Simulation summary

r2SCAN with HSE06 band edges gives Rh vacancy in RhSbSe in P213 a ZPL of the conduction-band-to-defect transition (initial charge state 0) of 0.60 eV, a relaxation energy E_rel (electron capture, initial charge 0) of 0.06 eV, an E_em (radiative e⁻ capture, initial charge 0) of 0.54 eV and a luminescence band width at 300 K for capture of an electron by the defect with charge 0 of 0.13 eV.

r2SCAN with HSE06 band edges predicts that Co on Ga's site in CdGaON in Pca21 has a ZPL for capture of a valence-band hole (initial charge state 0) of 1.05 eV, an E_rel (h⁺ capture at q = 0) of 0.31 eV, a mean phonon energy ħω for hole capture at q = 0 of 68 meV, a lower bound on the HR factor for hole capture at charge 0 of 4.6, a classical barrier for nonradiative hole capture in charge state 0 of 0.43 eV and a luminescence peak if a centre of charge 0 captures a hole radiatively of 0.73 eV.

r2SCAN+rVV10 with HSE06 band edges gives a Te-on-Zn antisite (Te_Zn) in mercury zinc telluride Hg2ZnTe3 in Cc a ZPL for capture of a valence-band hole (initial charge state 0) of 0.36 eV, an E_rel (h⁺ capture at q = 0) of 0.19 eV, a mean phonon energy ħω for hole capture at q = 0 of 10 meV, a lower bound on the HR factor for hole capture at charge 0 of 18.9 and a classical barrier for nonradiative hole capture in charge state 0 of 0.04 eV.

r2SCAN with HSE06 band edges predicts that a vanadium-on-Cd antisite in brannerite-type V2CdO6 (remark: further charges may be stable) has a ZPL of the conduction-band-to-defect transition (initial charge state +2) of 1.95 eV, a relaxation energy E_rel (electron capture, initial charge +2) of 0.99 eV, a mean energy of the phonons coupled to electron capture by a center of charge +2 of 25 meV, a lower bound on the HR factor for electron capture at charge +2 of 40.4, a classical barrier for nonradiative electron capture in the +2 charge state of 0.23 eV and an E_em (radiative e⁻ capture, initial charge +2) of 0.96 eV.

r2SCAN with HSE06 band edges predicts that a native Sc interstitial (Sc_i) in calcium scandium sulfide CaSc2S4 in Pnma (remark: further charges may be stable) has a ZPL for capture of a valence-band hole (initial charge state +2) of 1.53 eV, an E_rel (h⁺ capture at q = +2) of 0.34 eV, a mean phonon energy ħω for hole capture at q = +2 of 40 meV, a lower bound on the HR factor for hole capture at charge +2 of 8.5, a classical barrier for nonradiative hole capture in charge state +2 of 1.04 eV and a luminescence peak if a centre of charge +2 captures a hole radiatively of 1.19 eV.

r2SCAN with HSE06 band edges gives the Ti interstitial (Ti_i) in zirconium oxide ZrO2 in P42/nmc (remark: further charges may be stable) a ZPL for capture of a valence-band hole (initial charge state +2) of 3.32 eV, an E_rel (h⁺ capture at q = +2) of 0.94 eV, a mean phonon energy ħω for hole capture at q = +2 of 62 meV, a lower bound on the HR factor for hole capture at charge +2 of 15.1 and a luminescence peak if a centre of charge +2 captures a hole radiatively of 2.38 eV.

r2SCAN with HSE06 band edges predicts that a Cr dopant on a Cu site (Cr_Cu) in wurtzite-stannite HgCu2SiSe4 has a ZPL for capture of a valence-band hole (initial charge state 0) of 0.80 eV, an E_rel (h⁺ capture at q = 0) of 0.11 eV, a luminescence peak if a centre of charge 0 captures a hole radiatively of 0.68 eV and an emission bandwidth at 300 K for hole capture by a center of charge 0 of 0.18 eV.

r2SCAN with HSE06 band edges predicts that interstitial O in SrLa2O4 in Fd-3m has a ZPL for capture of a valence-band hole (initial charge state -1) of 2.65 eV, an E_rel (h⁺ capture at q = -1) of 2.12 eV, a mean phonon energy ħω for hole capture at q = -1 of 26 meV, a lower bound on the HR factor for hole capture at charge -1 of 81.9 and a classical barrier for nonradiative hole capture in charge state -1 of 0.03 eV.

r2SCAN with HSE06 band edges predicts that an Ag-on-Zn antisite (Ag_Zn) in silver zinc gallium oxide AgZn2GaO4 in I-42m has a ZPL for capture of a valence-band hole (initial charge state -1) of 1.27 eV, an E_rel (h⁺ capture at q = -1) of 0.33 eV, a classical barrier for nonradiative hole capture in charge state -1 of 0.66 eV and a luminescence peak if a centre of charge -1 captures a hole radiatively of 0.94 eV.

r2SCAN with HSE06 band edges predicts that a Se-on-Hg antisite (Se_Hg) in mercury beryllium selenide HgBeSe2 in I-42d (remark: further charges may be stable) has a ZPL of the conduction-band-to-defect transition (initial charge state +1) of 1.39 eV, a relaxation energy E_rel (electron capture, initial charge +1) of 0.47 eV, a mean energy of the phonons coupled to electron capture by a center of charge +1 of 27 meV, a lower bound on the HR factor for electron capture at charge +1 of 17.1, a classical barrier for nonradiative electron capture in the +1 charge state of 0.45 eV and an E_em (radiative e⁻ capture, initial charge +1) of 0.92 eV.

r2SCAN with HSE06 band edges gives a Li dopant on a Mg site (Li_Mg) in magnesium gallium oxide MgGa4O7 in C2/c (remark: further charges may be stable) a ZPL of the conduction-band-to-defect transition (initial charge state 0) of 2.86 eV, a relaxation energy E_rel (electron capture, initial charge 0) of 1.26 eV, a mean energy of the phonons coupled to electron capture by a center of charge 0 of 54 meV, a lower bound on the HR factor for electron capture at charge 0 of 23.3, a classical barrier for nonradiative electron capture in the 0 charge state of 0.51 eV and an E_em (radiative e⁻ capture, initial charge 0) of 1.61 eV.

r2SCAN+rVV10 with HSE06 band edges predicts that a native P interstitial (P_i) in ordered InAs0.5P0.5 in I-42d has a ZPL for capture of a valence-band hole (initial charge state 0) of 0.69 eV and an E_rel (h⁺ capture at q = 0) of 0.57 eV.